1. YAuSi (space group Pmmm, no. 47): r²SCAN L* value 71, colour parameter a* 1, CIE 1976 b* coordinate 1, CIE 1976 a,b chroma 1